Formula & Space group & Theory & Resistivity times mean free path, ρλ (mean over directions) [10⁻¹⁶ Ω m²] & Resistivity times mean free path, ρλ (in the basal plane) [10⁻¹⁶ Ω m²] & Resistivity times mean free path, ρλ (along c) [10⁻¹⁶ Ω m²] & Poisson's ratio (Hill average) & Longitudinal speed of sound in a polycrystal [km/s] & Transverse speed of sound in a polycrystal [km/s] \\
\hline
RhAgCu2 & P3m1 & DFT-PBEsol & 7.681 & 6.500 & 12.07 & 0.345 & 4.955 & 2.408 \\